tetragonal Y-Ag-Zn-Ga compound Y2AgZn4Ga3 in #115 | r²SCAN | principal component of the electric field gradient at the yttrium site: 3.91 ×10²¹ V/m² | yttrium electric field gradient (EFG) asymmetry parameter: 0.54 | principal component of the electric field gradient at the silver site: -3.21 ×10²¹ V/m² | silver electric field gradient (EFG) asymmetry parameter: 0.00